CdSiP2 in I-42d, Li on Cd's site, in the growth that favours it most by r2SCAN with HSE06 band edges → E_form (EF at midgap) 0.26 eV
Y₈PTe₄Se₃ in R-3m by r2SCAN+rVV10 → elastic shear modulus 41.1 GPa, Young's modulus 104 GPa, Poisson's ratio 0.27, mass per unit volume 5.91 g/cm3, bulk modulus −V(∂P/∂V) 74.8 GPa, elastic anisotropy (universal index) 1.6
aluminum(100) on NdSF(001) by r2SCAN+rVV10 → shortest nearest-neighbor distance across the interface 2.41 Å, interfacial dipole shift -0.39 eV
TbMg(110)/cubic zinc sulfide (110) by r2SCAN+rVV10 with HSE06 band edges (remark: this method failed a lab check: a barrier's change between two metals on one substrate; 4f levels left out) → n-type barrier height 0.813 eV, p-type barrier height 2.59 eV
La₂AuC₂ in C2/c by r²SCAN → interband ε2 at 0.5 eV 30, interband ε2 at 0.75 eV 33, interband ε2 at 1 eV 24, interband ε2 at 1.25 eV 17, interband ε2 at 1.5 eV 13, interband ε2 at 2 eV 10
Ba₃P₂O₈ in R-3m by HSE06+BSE → binding energy E_bind of the lowest momentum-direct exciton 0.826 eV, real part of the complex refractive index at 589 nm with excitonic effects 1.855; vs experimental value: refractive index = 1.514 (at 589 nm, least principal value)
LaPdZn in P6₃/mmc by r²SCAN → average Bader charge of La 1.49 e, average Bader charge of Pd -1.23 e, average Bader charge of Zn -0.26 e
Cd2PaPuO8 in Cmmm by r²SCAN → Vzz at the Cd nucleus 3.07 ×10²¹ V/m², electric field gradient asymmetry η at the cadmium nucleus 0.31
Y₈Sn₃Te₄S in R-3m by r2SCAN+rVV10 → mean Bader basin volume V_Bader of Y 17.1 Å^3, mean Bader basin volume V_Bader of Sn 41.2 Å^3, mean Bader basin volume V_Bader of Te 41.4 Å^3, mean Bader basin volume V_Bader of S 31.6 Å^3
orthorhombic MgGeN2 in Pna21, interstitial Ge by r2SCAN with HSE06 band edges → ZPL for capture of a valence-band hole (initial charge state 0) 2.75 eV, reorganisation energy λ for hole capture by a centre of charge 0 1.83 eV, luminescence peak if a centre of charge 0 captures a hole radiatively 0.92 eV, spectral width of the emission at T = 300 K (h⁺ capture, initial q = 0) 0.76 eV
molybdenum(110) on barium bismuthate (111) by r2SCAN+rVV10 (remark: this method failed a lab check: work of separation) → work of separation W_sep 3.47 J/m2
wurtzite InAs in P6₃mc, +0.8% uniaxial strain along [0001] by rev-vdW-DF2 → lowest Γ-point phonon frequency excluding acoustic modes (imaginary reported as negative) 46.01 cm-1
melt-quenched amorphous C₅₇N₁₉Si₁₆B₈ (ρ = 2.788 g/cm³) by r2SCAN+rVV10 (remark: a learned potential made the glass; the alloy has partly unmixed; this method failed its lab check; its conductivities tend to be low) → Allen–Feldman (AF) thermal conductivity at T = 300 K 1.58 W m-1 K-1, thermal diffusivity D at T = 300 K 0.766 mm²/s
SrMgAu2Al in I-4m2 by r²SCAN → K0 67 GPa
Sr₂TeF₂ in I4/mmm by an optimally tuned hybrid (PBE-based) → tuned SR EXX fraction 36.7 %, Wannier spread Ω of the orbital used for tuning 3.60 Å²
Ta₂Ti₂Ir₃Rh in Fmmm, on the lattice of Ta2Mn2Ir3Rh by MACE-MPA-0 (machine-learned potential) (remark: without LO-TO splitting) → maximum zone-center phonon frequency (no LO-TO splitting) 249 cm-1
AgZn₂AlS₄ in I-42m by CAM-B3LYP → volume per atom 20.8 Å³ per atom
SnTiSSe₃ in Pm by r²SCAN → electronic DOS in a window of about ±0.2 eV centered on the Fermi energy 0.211 states/eV per atom
ScP3O9 in Cc, electrons by r2SCAN with spin–orbit coupling (remark: The electrons are so heavy that they may hop rather than move in bands, which the calculation assumes) → thermoelectric power (TEP) at 900 K with doping of 1e+18 per cubic centimetre -827 μV K⁻¹, thermoelectric power (TEP) at 900 K with doping of 1e+19 per cubic centimetre -629 μV K⁻¹, thermoelectric power (TEP) at 900 K with doping of 1e+20 per cubic centimetre -430 μV K⁻¹, thermoelectric power (TEP) at 900 K with doping of 1e+21 per cubic centimetre -232 μV K⁻¹
ferroelectric orthorhombic hafnium oxide (210) with a zinc oxide (11-20) overlayer, fit 3 by r2SCAN+rVV10 with HSE06 band edges → valence band offset ΔEv (positive if lower in HfO₂) 0.239 eV, conduction band offset ΔEc (positive if lower in HfO₂) -3.28 eV; vs experimental value: the interface of HfO2 with ZnO: conduction band offset = 2.29 eV (HfO2's edge is the higher)
BaSb₂B₂O₇ in R32, Ge at the Sb position, 1 in 8 by r2SCAN+D3(BJ) → total magnetic moment per cell 1 μB, maximum site-projected spin moment 0.116 μB
CaMnO2 in P4/mmm by LDA (remark: not the ground state) → electronic DOS in a window of about ±0.2 eV centered on the Fermi energy 0.353 states/eV per atom, mean magnitude of the group velocity on the Fermi surface 2.494 10⁵ m/s, spin polarisation in the vicinity of the Fermi level -59.36 %, maximum site-projected spin moment 3.002 μB
ScGa₅Al in P4/mmm by r²SCAN → mean Bader basin volume V_Bader of Sc 11.6 Å^3, mean Bader basin volume V_Bader of Ga 21.4 Å^3, mean Bader basin volume V_Bader of Al 8.7 Å^3
Hf10NiSnSb4 in I422 by r²SCAN → number of 5p electrons per tin atom in filled states 3.0, barycentre of the filled part of the Sn 5p band referenced to the Fermi energy -3.39 eV, number of 5s electrons per antimony atom in filled states 1.4, barycentre of the filled part of the Sb 5s band referenced to the Fermi energy -10.59 eV, number of 5p electrons per antimony atom in filled states 3.5, barycentre of the filled part of the Sb 5p band referenced to the Fermi energy -4.00 eV